DFT results

Calculations on BaSn2P2 (space group R-3m, rhombohedral) with r²SCAN+rVV10 yield a ΔEf of -0.6 eV per atom.

Calculations on ScMoC2 (space group P63/mmc, hexagonal) with r2SCAN meta-GGA yield a ΔEf of -0.5 eV per atom.

With r2SCAN meta-GGA, we obtain for Al3P2Sb (space group Immm) a ΔEf of -0.2 eV per atom.

Calculations on CaMg3La2Pt4 (space group C222, orthorhombic) with DFT (PBEsol) yield a ΔEf of -0.8 eV per atom.

With r2SCAN meta-GGA, we obtain for RbTaB2O6 (space group Pmn21) a ΔEf of -2.8 eV per atom.

With r2SCAN meta-GGA, we obtain for CaPdGe (space group P-6m2, hexagonal) a ΔEf of -0.8 eV per atom.

With r2SCAN meta-GGA, we obtain for MgHfFe4 (space group F-43m, cubic) a ΔEf of 0.0 eV per atom.

With r2SCAN meta-GGA, we obtain for Heusler InMnAu2 a ΔEf of -0.3 eV per atom.